1. CoSb2O4 (P42/m), 121Sb Mössbauer spectrum: r²SCAN mean IS (vs. InSb) -2.66 mm/s
2. LaGaSb2 (P6/mmm), 121Sb Mössbauer spectrum: r2SCAN+rVV10 mean IS (vs. InSb) -0.48 mm/s